DFT results

C20H12O5W [P-1] | r2SCAN+rVV10 | W 5d orbital occupancy per atom 5.0 | mean energy of the filled tungsten 5d states measured from the valence band edge -2.52 eV | H 1s orbital occupancy per atom 0.7 | mean energy of the filled hydrogen 1s states measured from the valence band edge -6.39 eV | C 2p orbital occupancy per atom 2.7 | mean energy of the filled carbon 2p states measured from the valence band edge -5.50 eV
BaCu3Ga2 [Cmcm] | r²SCAN | Ga 4p orbital occupancy per atom 2.9 | occupied Ga 4p band center relative to the Fermi level -3.15 eV
LaAu [#63] | r²SCAN | La 5d orbital occupancy per atom 2.2 | occupied La 5d band center relative to the Fermi level -2.19 eV | La 4f orbital occupancy per atom 0.2 | occupied La 4f band center relative to the Fermi level -2.20 eV | Au 5d orbital occupancy per atom 9.5 | occupied Au 5d band center relative to the Fermi level -5.01 eV
TaWIr6 [P4/mmm] | r²SCAN | Ta 5d orbital occupancy per atom 3.9 | occupied Ta 5d band center relative to the Fermi level -4.21 eV | W 5d orbital occupancy per atom 4.8 | occupied W 5d band center relative to the Fermi level -4.34 eV | Ir 5d orbital occupancy per atom 7.9 | occupied Ir 5d band center relative to the Fermi level -4.04 eV
sodalite-type Li₄Al₃Ge₃O₁₂Br | r²SCAN | O 2p orbital occupancy per atom 5.2 | mean energy of the filled oxygen 2p states measured from the valence band edge -2.47 eV | Br 4p orbital occupancy per atom 5.7 | mean energy of the filled bromine 4p states measured from the valence band edge -0.04 eV
Ca2MgIn2 [P4/mbm] | r²SCAN | In 5s orbital occupancy per atom 1.5 | occupied In 5s band center relative to the Fermi level -5.34 eV | In 5p orbital occupancy per atom 3.1 | occupied In 5p band center relative to the Fermi level -1.56 eV
Sb(SO₄)₂ [#164] | r2SCAN+rVV10 | Sb 5s orbital occupancy per atom 1.3 | occupied Sb 5s band center relative to the Fermi level -7.81 eV | Sb 5p orbital occupancy per atom 1.1 | occupied Sb 5p band center relative to the Fermi level -8.93 eV | S 3p orbital occupancy per atom 1.2 | occupied S 3p band center relative to the Fermi level -7.80 eV
HfV₂Mo [#71] | r²SCAN | Hf 5d orbital occupancy per atom 3.1 | occupied Hf 5d band center relative to the Fermi level -1.87 eV | V 3d orbital occupancy per atom 3.8 | occupied V 3d band center relative to the Fermi level -1.32 eV | Mo 4d orbital occupancy per atom 5.5 | occupied Mo 4d band center relative to the Fermi level -1.91 eV
ZnSn₂F₆ [#14] | r²SCAN | F 2p orbital occupancy per atom 5.7 | mean energy of the filled fluorine 2p states measured from the valence band edge -3.77 eV
CoPd₃ [#123] | r²SCAN | Co 3d orbital occupancy per atom 7.6 | occupied Co 3d band center relative to the Fermi level -2.84 eV | Pd 4d orbital occupancy per atom 9.3 | occupied Pd 4d band center relative to the Fermi level -2.81 eV
BaCu₆Ge₂ [#123] | r²SCAN | Ge 4p orbital occupancy per atom 3.6 | occupied Ge 4p band center relative to the Fermi level -2.59 eV
EuB12H12 [P31c] | r²SCAN | Eu 5d orbital occupancy per atom 0.9 | mean energy of the filled europium 5d states measured from the valence band edge -6.32 eV | Eu 4f orbital occupancy per atom 7.0 | mean energy of the filled europium 4f states measured from the valence band edge -0.04 eV | B 2p orbital occupancy per atom 2.4 | mean energy of the filled boron 2p states measured from the valence band edge -5.97 eV
Tutton's salt Rb₂Fe(SO₄)₂·6H₂O | r2SCAN+U | Rb 4p orbital occupancy per atom 6.0 | mean energy of the filled rubidium 4p states measured from the valence band edge -10.20 eV | Fe 3d orbital occupancy per atom 6.2 | mean energy of the filled iron 3d states measured from the valence band edge -3.08 eV | H 1s orbital occupancy per atom 0.4 | mean energy of the filled hydrogen 1s states measured from the valence band edge -8.84 eV
Sr₂Zn₄AlSi₃ [#115] | r²SCAN | Zn 3d orbital occupancy per atom 9.9 | occupied Zn 3d band center relative to the Fermi level -7.82 eV | Al 3p orbital occupancy per atom 2.8 | occupied Al 3p band center relative to the Fermi level -3.24 eV | Si 3p orbital occupancy per atom 3.9 | occupied Si 3p band center relative to the Fermi level -2.93 eV
CsYP2O7 [P21/c] | r²SCAN | Cs 5p orbital occupancy per atom 6.0 | mean energy of the filled cesium 5p states measured from the valence band edge -6.01 eV | Y 4d orbital occupancy per atom 1.1 | mean energy of the filled yttrium 4d states measured from the valence band edge -3.35 eV | P 3p orbital occupancy per atom 1.1 | mean energy of the filled phosphorus 3p states measured from the valence band edge -4.92 eV
La2Ni4Sn3Sb [P-4m2] | r²SCAN | La 5d orbital occupancy per atom 2.2 | occupied La 5d band center relative to the Fermi level -2.48 eV | La 4f orbital occupancy per atom 0.2 | occupied La 4f band center relative to the Fermi level -1.64 eV | Ni 3d orbital occupancy per atom 8.9 | occupied Ni 3d band center relative to the Fermi level -1.79 eV
Ba8Pt3As [R-3m] | r2SCAN+rVV10 | As 4p orbital occupancy per atom 5.0 | occupied As 4p band center relative to the Fermi level -1.97 eV
ScIr₅Ga₄ [#123] | r²SCAN | Sc 3d orbital occupancy per atom 1.8 | occupied Sc 3d band center relative to the Fermi level -2.35 eV | Ir 5d orbital occupancy per atom 8.1 | occupied Ir 5d band center relative to the Fermi level -3.13 eV | Ga 4s orbital occupancy per atom 1.0 | occupied Ga 4s band center relative to the Fermi level -8.37 eV
VPdAu [#107] | r²SCAN | V 3d orbital occupancy per atom 3.8 | occupied V 3d band center relative to the Fermi level -1.57 eV | Pd 4d orbital occupancy per atom 9.3 | occupied Pd 4d band center relative to the Fermi level -3.07 eV | Au 5d orbital occupancy per atom 9.6 | occupied Au 5d band center relative to the Fermi level -4.93 eV
C₁₅H₁₄INO [#4] | r2SCAN+rVV10 | N 2p orbital occupancy per atom 3.1 | mean energy of the filled nitrogen 2p states measured from the valence band edge -5.77 eV | I 5p orbital occupancy per atom 4.9 | mean energy of the filled iodine 5p states measured from the valence band edge -2.16 eV
Hf2ON2 [P1] | r²SCAN | Hf 5d orbital occupancy per atom 1.9 | mean energy of the filled hafnium 5d states measured from the valence band edge -3.43 eV | O 2p orbital occupancy per atom 5.0 | mean energy of the filled oxygen 2p states measured from the valence band edge -4.19 eV | N 2p orbital occupancy per atom 4.2 | mean energy of the filled nitrogen 2p states measured from the valence band edge -2.29 eV
C₁₉H₁₄FNO₂ [#2] | r2SCAN+rVV10 | C 2p orbital occupancy per atom 2.8 | mean energy of the filled carbon 2p states measured from the valence band edge -5.07 eV | H 1s orbital occupancy per atom 0.7 | mean energy of the filled hydrogen 1s states measured from the valence band edge -5.98 eV | O 2p orbital occupancy per atom 4.6 | mean energy of the filled oxygen 2p states measured from the valence band edge -3.65 eV
AgTa₂Se₂S₄ [#12] | r2SCAN+rVV10 | Ag 4d orbital occupancy per atom 9.6 | occupied Ag 4d band center relative to the Fermi level -5.03 eV | Ta 5d orbital occupancy per atom 3.7 | Se 4p orbital occupancy per atom 4.4 | occupied Se 4p band center relative to the Fermi level -3.10 eV | S 3p orbital occupancy per atom 4.5
Rb₂KBiBr₆ [#14] | r2SCAN+rVV10 | Rb 4p orbital occupancy per atom 6.0 | mean energy of the filled rubidium 4p states measured from the valence band edge -9.11 eV | K 3p orbital occupancy per atom 6.0 | mean energy of the filled potassium 3p states measured from the valence band edge -11.90 eV | Bi 6s orbital occupancy per atom 2.0 | mean energy of the filled bismuth 6s states measured from the valence band edge -9.05 eV
Y₂NiGa₁₂ [#125] | r²SCAN | Y 4d orbital occupancy per atom 2.1 | occupied Y 4d band center relative to the Fermi level -2.79 eV | Ni 3d orbital occupancy per atom 8.9 | occupied Ni 3d band center relative to the Fermi level -2.46 eV | Ga 4s orbital occupancy per atom 1.0 | occupied Ga 4s band center relative to the Fermi level -6.85 eV
YCo4Au3O12 [Im-3] | r2SCAN+U | Y 4d orbital occupancy per atom 1.1 | mean energy of the filled yttrium 4d states measured from the valence band edge -3.44 eV | Co 3d orbital occupancy per atom 7.1 | mean energy of the filled cobalt 3d states measured from the valence band edge -2.61 eV | Au 5d orbital occupancy per atom 8.8 | mean energy of the filled gold 5d states measured from the valence band edge -3.68 eV
Ti₃MoGa₂C₂ [#156] | r²SCAN | Ti 3d orbital occupancy per atom 2.8 | occupied Ti 3d band center relative to the Fermi level -2.49 eV | Mo 4d orbital occupancy per atom 5.1 | occupied Mo 4d band center relative to the Fermi level -3.28 eV | Ga 4s orbital occupancy per atom 1.2 | occupied Ga 4s band center relative to the Fermi level -6.18 eV
ordered Hf₀.₂Ti₀.₈Zn [#123] | r²SCAN | Hf 5d orbital occupancy per atom 3.6 | occupied Hf 5d band center relative to the Fermi level -1.93 eV | Ti 3d orbital occupancy per atom 3.2 | occupied Ti 3d band center relative to the Fermi level -1.40 eV | Zn 3d orbital occupancy per atom 9.9 | occupied Zn 3d band center relative to the Fermi level -7.35 eV
La₃RhGa₃Si₂ [#189] | r²SCAN | Ga 4s orbital occupancy per atom 1.1 | occupied Ga 4s band center relative to the Fermi level -6.50 eV | Ga 4p orbital occupancy per atom 2.0 | occupied Ga 4p band center relative to the Fermi level -3.03 eV | Si 3p orbital occupancy per atom 2.8 | occupied Si 3p band center relative to the Fermi level -2.25 eV
La₂Cu₂O₅ [#9] | r2SCAN+U | O 2p orbital occupancy per atom 5.0 | mean energy of the filled oxygen 2p states measured from the valence band edge -2.70 eV
AuIn₂Se₄ [#82] | r2SCAN+rVV10 | Au 5d orbital occupancy per atom 9.5 | occupied Au 5d band center relative to the Fermi level -3.41 eV | In 5s orbital occupancy per atom 1.0 | occupied In 5s band center relative to the Fermi level -5.96 eV | In 5p orbital occupancy per atom 1.6 | Se 4p orbital occupancy per atom 4.5
YScMgZn [#99] | r²SCAN | Y 4d orbital occupancy per atom 2.5 | occupied Y 4d band center relative to the Fermi level -1.40 eV | Sc 3d orbital occupancy per atom 2.1 | occupied Sc 3d band center relative to the Fermi level -1.23 eV | Zn 3d orbital occupancy per atom 9.9 | occupied Zn 3d band center relative to the Fermi level -7.17 eV